Nb$_2$Mg$_3$O$_8$ (C2/m); r2SCAN; EFG tensor eigenvalue V$_{zz}$ for Nb 6.91 ×10²¹ V/m²; EFG asymmetry parameter η at the Nb site 0.99; Nb quadrupolar coupling constant C$_Q$ (absolute value) 53.5 MHz; highest Nb NQR frequency 8.17 MHz
CrMn$_2$O$_6$ (P$\bar{3}$1m); r2SCAN+U; EFG tensor eigenvalue V$_{zz}$ for Mn 0.20 ×10²¹ V/m²; EFG asymmetry parameter η at the Mn site 0.00; Mn quadrupolar coupling constant C$_Q$ (absolute value) 1.61 MHz; highest Mn NQR frequency 0.483 MHz; EFG tensor eigenvalue V$_{zz}$ for Cr 2.29 ×10²¹ V/m²; EFG asymmetry parameter η at the Cr site 0.00
Ba3Fe2O5Br2 (I213); r2SCAN+U; EFG tensor eigenvalue V$_{zz}$ for Ba 13.5 ×10²¹ V/m²; EFG asymmetry parameter η at the Ba site 0.62; Ba quadrupolar coupling constant C$_Q$ (absolute value) 76.9 MHz; highest Ba NQR frequency 40.9 MHz; EFG tensor eigenvalue V$_{zz}$ for Fe -2.34 ×10²¹ V/m²; EFG asymmetry parameter η at the Fe site 0.00
MgCu$_7$Y$_8$O$_{20}$ (P1); r2SCAN+U; EFG tensor eigenvalue V$_{zz}$ for Mg 2.25 ×10²¹ V/m²; EFG asymmetry parameter η at the Mg site 0.38; Mg quadrupolar coupling constant C$_Q$ (absolute value) 10.8 MHz; highest Mg NQR frequency 3.16 MHz
NiZnMgF$_6$ (P$\bar{3}$1c); r2SCAN+U; EFG tensor eigenvalue V$_{zz}$ for F -7.84 ×10²¹ V/m²; EFG asymmetry parameter η at the F site 0.97
SnTlNaBr$_6$ (P$\bar{3}$1c); r2SCAN+rVV10; EFG tensor eigenvalue V$_{zz}$ for Na 0.25 ×10²¹ V/m²; EFG asymmetry parameter η at the Na site 0.00; Na quadrupolar coupling constant C$_Q$ (absolute value) 0.623 MHz; highest Na NQR frequency 0.311 MHz; EFG tensor eigenvalue V$_{zz}$ for Tl -0.53 ×10²¹ V/m²; EFG asymmetry parameter η at the Tl site 0.00
CsLiCeSe3 (P21/m); r2SCAN+rVV10; EFG tensor eigenvalue V$_{zz}$ for Cs -5.00 ×10²¹ V/m²; EFG asymmetry parameter η at the Cs site 0.73; Cs quadrupolar coupling constant C$_Q$ (absolute value) 0.415 MHz; highest Cs NQR frequency 0.084 MHz; EFG tensor eigenvalue V$_{zz}$ for Li -0.041 ×10²¹ V/m²; EFG asymmetry parameter η at the Li site 0.99
NaTlCdCl4 (P21/m); r2SCAN+rVV10; EFG tensor eigenvalue V$_{zz}$ for Na -0.62 ×10²¹ V/m²; EFG asymmetry parameter η at the Na site 0.14; Na quadrupolar coupling constant C$_Q$ (absolute value) 1.57 MHz; highest Na NQR frequency 0.786 MHz; EFG tensor eigenvalue V$_{zz}$ for Tl -7.90 ×10²¹ V/m²; EFG asymmetry parameter η at the Tl site 0.63